First-principles data

ZnIn2TeS3 (P2/m), at 600 K / r²SCAN+rVV10 / cubic anharmonic force as a percentage of the harmonic force at classical thermal displacements 28 / 100 × τ_4ph⁻¹/τ_total⁻¹ for heat-carrying modes 16 / percentage of κ_lat carried by phonon coherences 9